DFT results

C₁₈H₁₄N₄O₆Zn (No. 2) was studied in r2SCAN+rVV10, where its Vzz(Zn) equals -6.25 ×10²¹ V/m², its η of the EFG at Zn equals 0.45, its magnitude of the Zn quadrupole coupling constant equals 18.4 MHz and its highest zero-field quadrupole resonance frequency of the Zn nuclei equals 5.34 MHz.

Cs3U2SCl10 (I4/mmm) was studied in r2SCAN+U, where its Vzz(S) equals 3.59 ×10²¹ V/m², its η of the EFG at S equals 0.00, its magnitude of the S quadrupole coupling constant equals 6.02 MHz and its highest zero-field quadrupole resonance frequency of the S nuclei equals 3.01 MHz.